Computed values

Within r2SCAN+U, xanthiosite (As2Ni3O8) (space group P2_1/c, monoclinic) is found to have a stiffness matrix element C44 of 73.4 GPa, a stiffness matrix element C55 of 68.6 GPa, a stiffness matrix element C66 of 67.3 GPa, a stiffness matrix element C15 of -11.3 GPa, a stiffness matrix element C25 of -6.8 GPa and a stiffness matrix element C35 of -2.7 GPa.
Within DFT-r2SCAN, PoSc (space group P6_3/mmc, hexagonal) is found to have a cell volume per atom of 28 Å^3/atom.
Cl6Ge2Pb (space group C2/c, monoclinic) was studied in r2SCAN+rVV10, where its cell volume per atom equals 27 Å^3/atom.
Within DFT-r2SCAN, Mn3Nb(PO4)6 (space group R3) is found to have a magnetic polarization J of 0.055 T and a spin polarization at EF of 90 %.
gamma-N4Sn3 was studied in revPBE+D3, where its bulk modulus equals 171 GPa. In the lab, it shows a bulk modulus of 149 GPa (γ, spinel, equation of state).
Within SevenNet-0 (machine-learned potential), In2CoSn (space group F-43m) is found to have a formation energy from the elements of 0.4 eV atom⁻¹.
O6TiZr2 (space group P4_2/mnm, tetragonal) was studied in DFT-r2SCAN, where its average on-site IFC (Zr) equals 312 N/m, its average on-site IFC (Ti) equals 275 N/m and its average on-site IFC (O) equals 194 N/m.
F2Xe (space group I4/mmm, tetragonal) was studied in r2SCAN+rVV10, where its hole eff. mass (ab plane) equals 2.7 m_0 and its mh* (∥ c) equals 1.4 m_0.
AgBeCl4 (space group I-4, tetragonal) was studied in r2SCAN+rVV10 shifted to the HSE06 gap, where its calculated blueshift of the absorption onset from the bandgap equals 0.24 eV, its direct absorption onset at α = 10 μm⁻¹ equals 1.58 eV, its absorption coefficient at 589 nm from direct transitions equals 12 per μm and its ideal solar cell efficiency for a 0.5 μm thick absorber with direct absorption only equals 20.3 %.
HfSnS4 (space group P2/m) was studied in DFT-HSE06, where its calculated energy gap equals 0.8 eV.
C13H16ClN3O2S (space group P-1) was studied in r2SCAN+rVV10, where its zz component of the S electric-field-gradient tensor in its principal axis system equals 21.6 ×10²¹ V/m², its S-site field-gradient asymmetry parameter equals 0.46, its absolute value of the nuclear quadrupole coupling constant of sulfur equals 36.3 MHz, its maximum sulfur nuclear quadrupole resonance (NQR) frequency equals 18.8 MHz, its zz component of the Cl electric-field-gradient tensor in its principal axis system equals 34.4 ×10²¹ V/m² and its Cl-site field-gradient asymmetry parameter equals 0.08.
Within PBEsol + spin-orbit coupling, D019 Ir3Mo is found to have a ħω_p of 5.1 eV, a Fermi-surface rms of the electron group velocity of 0.49 ×10⁶ m/s, a spin-summed density of states at the Fermi energy of 0.58 per eV per atom, a dimensionless electron–phonon coupling (EPC) strength λ of 0.37, a transport EPC parameter of 0.38 and a λtr-weighted median phonon energy of 19 meV.
Within r2SCAN with HSE06 band edges, the point defect F_O in triclinic CaGe2O5 (2i site, fractional coordinates 0.07, 0.93, 0.25, growth regime where this defect forms most readily) (remark: further charges may be stable) is found to have a formation energy in the +1 charge state with the Fermi level at the valence band maximum of -2.36 eV and a formation energy in the -1 charge state with the Fermi level at the valence band maximum of 6.69 eV.
Within sX-LDA, AsB3PSb (space group P3m1, trigonal) (+0.8% strain applied along the [0001] axis) is found to have a calculated minimum vertical band gap of 1.898 eV.
HS2Ta (space group R3m, rhombohedral) was studied in r2SCAN+rVV10 shifted to the HSE06 gap, where its n⊥c (λ = 589 nm) equals 3.35 and its refractive index nc at 589 nm equals 2.91.
Within DFT-r2SCAN, AuCo2Ti2 (space group P4/mbm, tetragonal) is found to have a Drude plasma energy ħΩ_p of 2.71 eV, an RMS Fermi velocity of 2.55 ×10⁵ m/s, a ρ·λ of 18.5 ×10⁻¹⁶ Ω m², a lowest plasma frequency ωp of 2.50 eV, a maximum plasma energy ħω_p of 3.07 eV and a product of resistivity and electron mean free path along the most favourable axis of 14.9 ×10⁻¹⁶ Ω m².